Computed values

SnPt2S3Se3 (space group P3m1)
functional: r2SCAN+D3(BJ)-ATM
cell volume V (Z = 1): 194.5 Å³
volume per atom: 21.62 Å³